Calculations on P (space group P-3m1) (at 600 kelvin) with r2SCAN+rVV10 yield a median MFP of heat-carrying phonons of 50 nm, a v_median of heat-carrying phonons of 4.2 km/s and a median lifetime of heat-carrying phonons of 9.6 ps.
With r2SCAN+rVV10, we obtain for a-Si0.79B0.21OxNy (N/(N+O) = 0.24) (remark: a learned potential made the glass; the cells have voids) a longitudinal speed of sound of 6.51 km/s and a transverse sound velocity of 3.76 km/s.
Calculations on FeIrPd (space group P4/nmm) with DFT (r2SCAN) yield a volume dependence of the magnetic moment, ∂ln m/∂ln V of 0.59 and an inverse volume compressibility of 219 GPa.
With r2SCAN+rVV10, we obtain for K2PrBr5 (space group Pnma) a m_e* (DOS) of 3.8 m₀, an electron effective density of states (Nc) at 300 K of 1.9e+20 per cm³, an energy of the next conduction band above the lowest one of 0.00 eV, a hole effective mass of 5.3 m₀, a DOS effective mass m*_DOS (holes) of 8.4 m₀ and an effective density of states at the valence band edge at 300 K of 6.1e+20 per cm³.
With r2SCAN+rVV10 with HSE06 band edges, we obtain for YF3 (001) with a Fe (110) overlayer a φ_Bn of 3.73 eV.
With r2SCAN+rVV10, we obtain for the 119Sn Mössbauer spectrum of CsRbSn2Cl6 (space group C2/c) a tin isomer shift referenced to SnO2 or CaSnO3 of 3.41 mm/s, a quadrupole splitting (QS) at the Sn site of 1.39 mm/s, an electric field gradient (EFG) V_zz at tin nuclei of -16.7 ×10²¹ V/m² and a Sn quadrupolar asymmetry parameter η_Q of 0.09.
Calculations on amorphous B55Ca45 oxide with r2SCAN+rVV10 (remark: a learned potential made the glass) yield a harmonic specific heat at 100 K of 0.333 kJ/(kg K), a harmonic specific heat at 150 K of 0.495 kJ/(kg K), a harmonic specific heat at 200 K of 0.619 kJ/(kg K), a harmonic specific heat at 250 K of 0.718 kJ/(kg K), a harmonic specific heat at 300 K of 0.800 kJ/(kg K) and a harmonic specific heat at 400 K of 0.923 kJ/(kg K).
Calculations on Cd4Se3S (space group Pmn21) with r2SCAN+rVV10 yield a c_v at 298 K of 0.265 kJ/(kg K).
With DFT (r2SCAN), we obtain for SrSc2 (space group I4/mmm) a formation enthalpy of 0.26 eV/atom.
With DFT-PBEsol, we obtain for Ba3Al2ThO8 (space group P21) an incompressibility of 83 GPa.
With hybrid DFT (HSE06), we obtain for Ag3CuCo2Sn2 (space group R-3m) a DOS within ~0.4 eV of E_F of 0.228 states/eV per atom.
With DFT-PBEsol, we obtain for BaNiSb (space group P213) a formation enthalpy of -0.63 eV/atom.
Calculations on Hf4C2Se (space group R-3m) with DFT (r2SCAN) yield a perceptual lightness L* of 72, an a* of 3, a CIELAB b* (+ yellow, − blue) of 10 and a chroma C* of 10.
With PBEsol+DMFT, we obtain for a neutral oxygen monovacancy (next to 1 Fe) in Ba3ScFe2O9 (space group P-3m1) (30-atom simulation cell) a largest long-lived d-shell local moment in the paramagnetic state of 4.401 Bohr magnetons and a maximum instantaneous local moment of a d shell of 4.466 Bohr magnetons.
With r2SCAN shifted to the HSE06 gap, we obtain for Tl3NbO4 (space group Imm2) a long-wavelength index of refraction of 2.19, an ε_∞ of 4.79, a 589 nm refractive index of 2.29, an optical anisotropy Δn in the long-wavelength limit of 0.025, a birefringence at 589 nm of 0.037 and an Abbe value of 16.
Calculations on conduction electrons in Ag3BiCd2O6 (space group C2/m) with r2SCAN + SOC (remark: The undoped crystal's own electrons and holes change the coefficient by 10 μV/K or more up to 10¹⁹ per cm³ at 300 K, up to 10²⁰ at 600 K and up to 10²⁰ at 900 K, and the second set's often at heavier doping and lower temperature too. Those values, of which some even have their sign reversed, hang on the overlap, and on giving electrons and holes the same relaxation time. r2SCAN can close a real gap. HSE06 gives these bands a gap of 0.76 eV) yield a Seebeck coefficient S at T = 600 K and doping concentration 1e+18 cm⁻³ of -4 μV/K, a Seebeck coefficient S at T = 600 K and doping concentration 1e+19 cm⁻³ of -9 μV/K and a Seebeck coefficient S at T = 600 K and doping concentration 1e+20 cm⁻³ of -45 μV/K.